DFT results

Q: What does r2SCAN give for the (001) face of orthorhombic La2Rh2Ga (Cmce, #64) (terminated by Ga over La)?
A: The E_vac − EF is 3.22 eV.

Task: estimate the DD-r²SCANH result for trigonal BaMgAsH (P3m1, #156).
Answer: theoretical band gap Eg 2.90 eV

Task: estimate the rVV10 result for LaRh2P2 (P4/nmm) (remark: doubtful: it includes the strain energy of another functional's geometry).
Answer: ΔEf -1.03 eV/atom

Task: estimate the r2SCAN result for cubic EuInF6 (Fm-3m, #225).
Answer: saturation magnetic polarisation Js 0.44 T

Task: estimate the HSE06 + SOC result for negative charge carriers (e⁻) in tetragonal BiMgO2F (P4mm, #99).
Answer: peak τ-scaled power factor σS²/τ at 300 K 2.6 ×10¹⁰ W/(m K² s), peak τ-scaled power factor σS²/τ at 600 K 7.2 ×10¹⁰ W/(m K² s) and peak τ-scaled power factor σS²/τ at 900 K 13 ×10¹⁰ W/(m K² s)

Task: estimate the r²SCAN + SOC result for electrons in MgCd4O5 (I-4) (remark: The undoped crystal's own electrons and holes change the coefficient by 10 μV/K or more up to 10¹⁸ per cm³ at 900 K, and the second set's often at heavier doping and lower temperature too. Those values hang on the gap, and on giving electrons and holes the same relaxation time. r2SCAN usually makes a gap too narrow. HSE06 gives these bands a gap of 1.62 eV).
Answer: S at carrier concentration 1e+18 cm⁻³ and T = 900 K -309 μV K⁻¹, S at carrier concentration 1e+19 cm⁻³ and T = 900 K -223 μV K⁻¹ and S at carrier concentration 1e+20 cm⁻³ and T = 900 K -88 μV K⁻¹

Task: estimate the r2SCAN result for tetragonal CsMg4Bi3 (P4/mmm, #123) (remark: without LO-TO splitting).
Answer: highest optical phonon frequency at Γ 260 cm⁻¹

Task: estimate the r²SCAN+rVV10 result for orthorhombic GaPoBr (Pnnm, #58).
Answer: electron effective mass along the c axis 0.12 mₑ, electron effective mass me* along the a direction 0.23 mₑ and conduction-band effective mass along b 0.43 mₑ

Task: estimate the r²SCAN+rVV10 result for BaMn4Se8 (R-3m).
Answer: principal EFG component Vzz at the Ba site -14.5 ×10²¹ V/m², EFG asymmetry (Ba) 0.00, unsigned quadrupole coupling constant (QCC) of Ba 82.7 MHz and highest Ba NQR frequency 41.4 MHz

Q: What does r²SCAN+U and HSE06 give for CaV4O10 (Pmm2)?
A: The high-frequency dielectric constant is 4.02, the ionic part of the relative permittivity is 8.05, the refr. index is 2.01, the optical anisotropy Δn is 0.268, the sub-bandgap reflectance is 0.112 and the electronic dipole polarizability is 23.3 Å³ per formula unit.

Task: estimate the r2SCAN result for monoclinic La2ZnSn2 (C2/m, #12).
Answer: shear modulus 36.0 GPa, elastic modulus (E) 88.4 GPa, transverse contraction ratio 0.23, ρ 6.75 g/cm^3, inverse volume compressibility 52.6 GPa and elastic anisotropy (universal index) 0.82

Q: What does PBEsol give for KLaIn2I5Cl (P1)?
A: The softest optical mode frequency at q = 0 (negative if unstable) is 25.28 cm⁻¹, the average electronic part of the relative permittivity is 4.404 and the directionally averaged long-wavelength refractive index is 2.099.

Q: What does r2SCAN give for SrPd(PO4)2 (C2/c)?
A: The Pd 4d orbital occupancy per atom is 7.8, the mean energy of the filled palladium 4d states measured from the valence band edge is -4.00 eV, the P 3p orbital occupancy per atom is 1.0, the mean energy of the filled phosphorus 3p states measured from the valence band edge is -5.37 eV, the O 2p orbital occupancy per atom is 5.0 and the mean energy of the filled oxygen 2p states measured from the valence band edge is -3.29 eV.

Q: What does r2SCAN give for orthorhombic CuInTiSe3 (Cmcm, #63)?
A: The volume-normalised absorption cross-section of a small spherical particle in water over 400–700 nm is 15 μm²/μm³ and the volume-normalised absorption cross-section of a small spherical particle in water over 700–1350 nm is 4.1 μm²/μm³.

Q: What does HSE06 give for the (33-1) face of monoclinic CdZn2Te3 (Cc, #9) (terminated by CdZn2Te3 over CdZn2Te3, from the bulk band edges)?
A: The surface electron affinity χ is 3.65 eV.

Task: estimate the r²SCAN + SOC result for monoclinic C13H9BrF3N (P2_1/m, #11).
Answer: SOC-corrected r2SCAN band gap 2.98 eV

Task: estimate the HSE06 + SOC result for trigonal CdZnSeS (P3m1, #156).
Answer: intrinsic Seebeck coefficient at 900 K with DOS scattering -862 μV K⁻¹

Task: estimate the r²SCAN+U result for monazite lanthanum chromate(V).
Answer: E_hull 0.0 meV atom⁻¹ and ρ 5.14 g/cm^3

Task: estimate the PBEsol+DMFT result for L12 TiCo3 (Pm-3m, #221) (ε_biax = +1.5% in the (110) plane).
Answer: maximum dynamically screened moment of a d shell in the paramagnetic state 0.373 μB, largest unscreened (instantaneous) d-shell local moment 1.615 μB and quasiparticle mass enhancement 1.670

Q: What does r2SCAN give for orthorhombic Ca2Co2RhIr2B4 (Fmmm, #69)?
A: The mean Bader basin volume V_Bader of Ca is 12.7 Å^3, the mean Bader basin volume V_Bader of Co is 12.7 Å^3, the mean Bader basin volume V_Bader of Rh is 19.9 Å^3, the mean Bader basin volume V_Bader of Ir is 19.3 Å^3 and the mean Bader basin volume V_Bader of B is 8.6 Å^3.

Task: estimate the r2SCAN result for hexagonal CeZnIn (P6_3/mmc, #194).
Answer: ρ 7.13 g/cm^3

Task: estimate the r2SCAN result for tetragonal Y2ZrInO (P4/mmm, #123).
Answer: bulk modulus K 95 GPa

Q: What does r2SCAN give for Y5Co2Pt (I4/mcm)?
A: The DOS at the Fermi level is 0.80 per eV per atom.

Q: What does PBEsol give for tetragonal Sr2CoPt3Si4 (P-4m2, #115)?
A: The average volume per atom is 17.5 Å3/atom.

Q: What does r2SCAN give for KY2S3 (P-3m1)?
A: The smallest principal value of ħω_p is 0.70 eV, the middle principal plasma frequency normalised by the highest is 1, the flat-surface solar absorptance is 64 %, the daylight transmittance at a film thickness of 10 nm is 87 %, the localized surface plasmon resonance quality factor −ε1/ε2 at 633 nm is 0.33 and the 633 nm reflectivity is 29 %.

Q: What does r2SCAN give for Mg2InNbN4 (Pmn21) (remark: signs depend on the cell's orientation)?
A: The second harmonic generation (SHG) coefficient d31 is 7.30 pm/V, the second harmonic generation (SHG) coefficient d32 is 5.23 pm/V and the second harmonic generation (SHG) coefficient d33 is -4.71 pm/V.

Task: estimate the r2SCAN result for half-Heusler HfRhSb.
Answer: bulk-to-shear modulus ratio 2.19, longitudinal sound velocity vL 4.79 km/s, shear-wave speed cs 2.55 km/s, Debye sound velocity vD 2.85 km/s, Debye temperature θD 310 K and minimum phonon thermal conductivity 0.73 W/(m K)

Task: estimate the r2SCAN result for hexagonal Al2C (P6_3/mmc, #194).
Answer: stiffness coefficient c11 321 GPa, stiffness coefficient c12 34.9 GPa, stiffness coefficient c13 30.4 GPa, stiffness coefficient c33 347 GPa and stiffness coefficient c44 58.7 GPa

Task: estimate the r²SCAN, with independent particles result for monoclinic MnNi3Ga (C2/c, #15).
Answer: film k at 248 nm 2.15 and 248 nm refractive index (RI) of the film 1.72

Task: estimate the r2SCAN result for tetragonal GdYZn2As2O2 (P4mm, #99).
Answer: largest sphere-integrated spin magnetic moment 6.85 μB

Task: estimate the r2SCAN result for tetragonal V4GaAl4 (I4/mmm, #139).
Answer: stiffness coefficient c11 235 GPa, stiffness coefficient c12 26.3 GPa, stiffness coefficient c13 75.2 GPa, stiffness coefficient c33 168 GPa, stiffness coefficient c44 95.6 GPa and stiffness coefficient c66 70.8 GPa

Task: estimate the HSE06 result for tetragonal ordered AlSb0.5As0.5 (P4/mmm, #123) (-1.2% axial strain in the [110] direction) (remark: without LO-TO splitting).
Answer: highest optical phonon frequency at Γ 282 cm⁻¹